crystal; symmetry; functional; total spin moment [μB/formula unit]
CuSe6Cl2; P-1; r2SCAN+rVV10; 0.00
Ca2HfO4 (calcium hafnium oxide); Pbam; hybrid DFT (HSE06); 0.00
kieserite (MgSO4·H2O); -; r2SCAN+rVV10; 0.00
BeBa2SiO2N2; Cmc21; r2SCAN+rVV10; 0.00